| crystal | space group | theory | remark | highest zone-center phonon frequency [cm-1] |
|---|---|---|---|---|
| CaLaPrZn | I4/mmm | PET-OMat-S (machine-learned potential) | without LO-TO splitting | 151 |